Calculated properties

[GFN1-xTB (tight binding)] N4Si2Zr [P2_1/m]: unit cell volume = 179.9 Å³, number of formula units Z = 2
[r2SCAN+rVV10] indium tin selenide (In2SnSe) [P-3m1]: unit cell volume (8 atoms) = 241.2 Å³
[DFT (PBEsol)] Ag2MoO4 [Fd-3m]: unit cell volume (56 atoms) = 779.9 Å³
[DFT (r2SCAN)] Ga7N3Sb4 [R3]: unit cell volume (hexagonal axes) = 821.8 Å³, number of formula units Z = 3